- Rb4YbI6 [R-3c, #167]: r2SCAN and r2SCAN+rVV10 static dielectric constant κ 6